Computed values

LiO8 (No. 5) | DFT-r2SCAN | unit cell volume (18 atoms) 182.7 Å³
ZnZrF6 (No. 148) | HISS | conventional cell volume (hexagonal axes, 24 atoms) 390.4 Å³ | volume per atom 16.27 Å³
VN2S6 (No. 146) | rVV10 | unit-cell volume (hexagonal axes) 483.0 Å³ | number of atoms in the cell 27
MgZnS2 (No. 115) | r2SCANh | unit cell volume 84.40 Å³ | number of atoms in the cell 4
Li10Bi4Te3 (P4/mmm) | r2SCAN+rVV10 | cell volume V (17 atoms) 399.5 Å³
B2 CoFe (Pm-3m) | MACE-MPA-0 (machine-learned potential) | unit cell volume 23.32 Å³ | number of formula units Z 1
HfNbN2 (No. 123) | rVV10 | volume of the conventional unit cell (Z = 1) 46.12 Å³
Na2SnGeI3Br3 (No. 11) | r2SCAN+rVV10 | unit cell volume 663.8 Å³ | number of formula units Z 2 | volume per atom 33.19 Å³
Mg3BeS4 (No. 166) | PET-MAD-S 1.6 (machine-learned potential) | unit-cell volume (hexagonal axes, Z = 3) 391.7 Å³
Cs2RbMg12As9 (No. 65) | DFT-r2SCAN | cell volume V (Z = 2) 1283 Å³
Cu2InAlTe2Se2 (No. 1) | DFT-r2SCAN | unit cell volume 206.6 Å³ | number of formula units Z 1 | volume per atom 25.82 Å³
NiO (No. 129) | rev-vdW-DF2 | cell volume 41.43 Å³ | number of formula units Z 2
Pb2P2Te5 (No. 164) | BEEF-vdW | unit cell volume 276.8 Å³ | number of atoms in the cell 9
Hf6MnTe2 (No. 189) | DFT-r2SCAN | cell volume (9 atoms) 185.9 Å³
In7P2As3Sb2 (No. 160) | DFT-r2SCAN | volume of the unit cell (hexagonal axes) 1241 Å³ | number of atoms in the cell 42
TiVCN (No. 123) | DFT-PBEsol | volume of the conventional unit cell (Z = 1) 36.19 Å³ | volume per atom 9.049 Å³
PbGeSi3 (No. 44) | DFT-r2SCAN | volume of the conventional unit cell (Z = 4) 479.1 Å³ | volume per atom 23.95 Å³
Y2Fe14B (No. 136) | r2SCAN+rVV10 | conventional cell volume (Z = 4) 904.4 Å³
Ti3PtZn2 (P4mm) | DFT-r2SCAN | conventional cell volume 93.36 Å³ | number of atoms in the cell 6 | volume per atom 15.56 Å³
Sn5Si7 (No. 156) | SevenNet-l3i5 (machine-learned potential) | unit cell volume (12 atoms) 316.6 Å³ | volume per atom 26.38 Å³
WFe4B2P (No. 140) | DFT-r2SCAN | volume of the unit cell 336.3 Å³ | number of formula units Z 4
Ti2MoGe6 (No. 21) | DFT-r2SCAN | unit cell volume 278.5 Å³ | number of formula units Z 2 | volume per atom 15.47 Å³
MgAlCrS4 (No. 74) | DFT-r2SCAN | cell volume V (Z = 4) 527.2 Å³
RuAl2 (No. 123) | DFT (LDA) | volume of the conventional unit cell 49.11 Å³ | number of formula units Z 1
LiB3O5 (No. 4) | r2SCAN+rVV10 | conventional cell volume (Z = 2) 164.5 Å³ | volume per atom 9.140 Å³
Ag2FeNi3O8 (No. 166) | MACE-MPA-0 (machine-learned potential) | cell volume (hexagonal axes) 482.8 Å³ | number of atoms in the cell 42
Mg2Zn3S3Se2 (R3m) | DFT (LDA) | volume of the unit cell (hexagonal axes) 640.9 Å³ | number of formula units Z 3
D03 Fe3Ni | DFT-PBEsol | unit cell volume 177.5 Å³ | number of atoms in the cell 16
HgCdO2 (No. 12) | r2SCANh | cell volume 128.0 Å³ | number of atoms in the cell 8
AlSb (F-43m) | DFT-r2SCAN | cell volume V 236.4 Å³ | number of atoms in the cell 8
BaVAg6 (Pm) | DFT-r2SCAN | cell volume V 1350 Å³ | number of atoms in the cell 64
Ba2Pt5B4 (C2/m) | DFT-r2SCAN | volume of the unit cell (Z = 2) 356.4 Å³